DFT results

Compound	Space group	System	Method	Result
CuNiCo4	F-43m	-	DFT-PBEsol	formation energy 0.29 eV atom⁻¹
Y4PtGe8	Pmm2	-	DFT-r2SCAN	product of resistivity and electron mean free path along the least favourable axis 62.6 ×10⁻¹⁶ Ω m²
hexagonal MnNiGe	P63/mmc	-	DFT-r2SCAN	formation energy -0.29 eV atom⁻¹
YbAgSi	P-62m	(10-10) facet, top layer half a plane of YbAgSi, then Ag	DFT-r2SCAN	electron work function 3.73 eV
BaCoAl4	Pmma	-	DFT-r2SCAN	plasma frequency ωp 3.04 eV; RMS Fermi velocity 4.06 ×10⁵ m/s; λ × ρ0 23.2 ×10⁻¹⁶ Ω m²; minimum plasma energy ħω_p 2.55 eV; maximum plasma frequency 3.54 eV; ρλ along the most favorable axis 18.3 ×10⁻¹⁶ Ω m²
Ba3Se4	C2/m	-	r²SCAN+rVV10	magnetization M 0.00 Bohr magnetons per atom
Ge5Si3C6	Cm	-	PET-MAD-S 1.6 (machine-learned potential)	volume per atom 12.7 A^3/atom
AgCu3S3	R-3	-	DFT-r2SCAN	450 nm reflectance 15 %; 550 nm reflectance 14 %; 633 nm reflectance 22 %; 650 nm reflectance 37 %